Calculated properties

r2SCAN predicts that Ca2Zn4InAl3 (P-4m2) has a ⟨ε2^inter⟩ (800–2500 nm) of 16.
MACE-MPA-0+D3(BJ) (machine-learned potential) gives CaCd₂O₄Sn (No. 39) a GH of 31.23 GPa, an E_Hill of 84.43 GPa, a highest Γ-point phonon frequency of the simulation cell of 388.5 cm^-1, a polycrystalline Poisson's ratio ν (Hill average) of 0.352, a longitudinal wave speed cL in a polycrystal of 4.585 km s⁻¹ and a transverse elastic wave velocity in the polycrystal of 2.193 km s⁻¹.
r2SCAN+U predicts that CoEr₂O₁₄S₂Te₂ (No. 2) (remark: 4f levels left out) has an E above hull of 0.0 meV/atom, a theoretical density of 5.54 g cm⁻³, a total mag. moment w/o 4f contribution of 3 μB per formula unit and a formation energy with SOC of -2.147 eV/atom.
r2SCAN gives CdMgTlZr (No. 47) a L* of 77, a colour parameter a* of 1, a yellowness (b*) of 0.00 and a C* of 1.
SevenNet-l3i5 (machine-learned potential) predicts that AgNi₆Sb (No. 187) has an elastic tensor component C44 of 51.35 GPa, a polycrystalline Poisson's ratio ν (Hill average) of 0.363, a longitudinal wave speed cL in a polycrystal of 5.125 km s⁻¹, a transverse elastic wave velocity in the polycrystal of 2.378 km s⁻¹ and a ΘD (elastic) of 341.9 K.
r2SCAN+rVV10 predicts that CaSbSn₂ (No. 123) has an interband imaginary permittivity ε″ at 0.5 eV of 74, an interband imaginary permittivity ε″ at 0.75 eV of 84, an interband imaginary permittivity ε″ at 1 eV of 60, an interband imaginary permittivity ε″ at 1.25 eV of 46, an interband imaginary permittivity ε″ at 1.5 eV of 32 and an interband imaginary permittivity ε″ at 2 eV of 19.
PET-OMAD-S (machine-learned potential) gives Mg₃YZn₄ (No. 123) a lowest ω_opt(Γ) (< 0 if imaginary) of 40.10 cm^-1.
HSE06 + SOC predicts that holes in BiO₄Zr (No. 2) has a maximum S²σ/τ at room temperature of 9.9 ×10¹⁰ W/(m K² s), a maximum S²σ/τ at 600 K of 9.6 ×10¹⁰ W/(m K² s) and a maximum S²σ/τ at 900 K of 9.4 ×10¹⁰ W/(m K² s).